Simulation summary

SevenNet-l3i5 (machine-learned potential) predicts that PdAu3 in C2/m has a unit cell volume of 278.4 Å³ and a number of atoms in the cell of 16.

r2SCAN predicts that AgInSiSe4 in I-4 has a unit cell volume (14 atoms) of 364.8 Å³ and a volume per atom of 26.06 Å³.

r2SCAN gives wurtzite-derived beryllium silicon nitride a unit cell volume of 133.6 Å³ and a number of formula units Z of 4.

PET-OMat-S (machine-learned potential) predicts that Y4ZnAl3 in P4/mmm has a unit cell volume of 186.2 Å³ and a number of atoms in the cell of 8.

PET-OMat-S (machine-learned potential) predicts that Mn3Co6Al2Sb in P-3m1 has a unit cell volume of 146.3 Å³ and a number of formula units Z of 1.

LDA gives Li2TeI3Br3 in Cm a unit cell volume (Z = 2) of 524.2 Å³ and a volume per atom of 29.12 Å³.

r2SCAN predicts that Zn2PN3 in Cmc21 has a unit cell volume (Z = 4) of 250.6 Å³.

r2SCAN gives CuN3 in I41/amd a unit cell volume of 403.5 Å³ and a number of formula units Z of 8.